hexagonal ScIrSn (P63/mmc, hexagonal), 193Ir Mössbauer spectrum by r2SCAN => Ir Mössbauer isomer shift with respect to iridium metal 0.27 mm/s